Simulation summary

Task: estimate the r²SCAN+rVV10 result for CePrGeBr2 (space group P3m1).
Answer: field gradient Vzz (Ge) -0.74 ×10²¹ V/m², field gradient's asymmetry (Ge) 0.16, quadrupole coupling size (Ge) 3.50 MHz and highest NQR line (Ge) 0.582 MHz

Q: What does DFT-r2SCAN give for InGd2SbO7 (space group Imma)?
A: The field gradient Vzz (In) is 10.9 ×10²¹ V/m², the field gradient's asymmetry (In) is 0.71, the quadrupole coupling size (In) is 204 MHz, the highest NQR line (In) is 32.6 MHz, the field gradient Vzz (Sb) is 11.7 ×10²¹ V/m² and the field gradient's asymmetry (Sb) is 0.37.

Q: What does DFT-r2SCAN give for AuNb2C (space group R-3m)?
A: The field gradient Vzz (Nb) is 3.57 ×10²¹ V/m², the field gradient's asymmetry (Nb) is 0.00, the quadrupole coupling size (Nb) is 27.7 MHz and the highest NQR line (Nb) is 4.61 MHz.

Q: What does DFT-r2SCAN give for AgScSnS3 (space group Pnma)?
A: The field gradient Vzz (Ag) is -7.83 ×10²¹ V/m², the field gradient's asymmetry (Ag) is 0.37, the field gradient Vzz (Sc) is 0.89 ×10²¹ V/m², the field gradient's asymmetry (Sc) is 0.76, the quadrupole coupling size (Sc) is 4.74 MHz and the highest NQR line (Sc) is 0.953 MHz.

Task: estimate the DFT-r2SCAN result for TcIrLi4O6 (space group C2).
Answer: field gradient Vzz (Tc) 6.03 ×10²¹ V/m², field gradient's asymmetry (Tc) 0.91, quadrupole coupling size (Tc) 18.8 MHz and highest NQR line (Tc) 2.91 MHz

Q: What does DFT-r2SCAN give for BiRhSe3O9 (space group P2_12_12_1)?
A: The field gradient Vzz (Bi) is -27.0 ×10²¹ V/m², the field gradient's asymmetry (Bi) is 0.57, the quadrupole coupling size (Bi) is 275 MHz, the highest NQR line (Bi) is 44.6 MHz, the field gradient Vzz (Rh) is -4.00 ×10²¹ V/m² and the field gradient's asymmetry (Rh) is 0.67.

Q: What does r²SCAN+U give for MoSmBa2O6 (space group P-1)?
A: The field gradient Vzz (Ba) is 4.17 ×10²¹ V/m², the field gradient's asymmetry (Ba) is 0.71, the quadrupole coupling size (Ba) is 23.8 MHz, the highest NQR line (Ba) is 12.9 MHz, the field gradient Vzz (Mo) is 7.08 ×10²¹ V/m² and the field gradient's asymmetry (Mo) is 0.14.

Task: estimate the r²SCAN+rVV10 result for LaPbKCl6 (space group P4_2nm).
Answer: field gradient Vzz (La) -4.75 ×10²¹ V/m², field gradient's asymmetry (La) 1, quadrupole coupling size (La) 23.6 MHz and highest NQR line (La) 4.52 MHz

Task: estimate the r²SCAN+rVV10 result for C20H18O2 (space group P21/c).
Answer: field gradient Vzz (O) 17.5 ×10²¹ V/m², field gradient's asymmetry (O) 0.72, quadrupole coupling size (O) 10.9 MHz and highest NQR line (O) 3.01 MHz

Q: What does DFT-r2SCAN give for PtSr3NaO6 (space group R-3c)?
A: The field gradient Vzz (Na) is -1.40 ×10²¹ V/m², the field gradient's asymmetry (Na) is 0.00, the quadrupole coupling size (Na) is 3.53 MHz, the highest NQR line (Na) is 1.76 MHz, the field gradient Vzz (Sr) is -5.72 ×10²¹ V/m² and the field gradient's asymmetry (Sr) is 0.33.

Task: estimate the r²SCAN+rVV10 result for C4H9NO3 (space group P2_12_12_1).
Answer: field gradient Vzz (N) 2.88 ×10²¹ V/m², field gradient's asymmetry (N) 0.21, quadrupole coupling size (N) 1.42 MHz and highest NQR line (N) 1.14 MHz

Q: What does DFT-r2SCAN give for RuPSe (space group P2_1/c)?
A: The field gradient Vzz (Ru) is -8.82 ×10²¹ V/m², the field gradient's asymmetry (Ru) is 0.23, the quadrupole coupling size (Ru) is 98.1 MHz, the highest NQR line (Ru) is 29.1 MHz, the field gradient Vzz (P) is 10.8 ×10²¹ V/m² and the field gradient's asymmetry (P) is 0.14.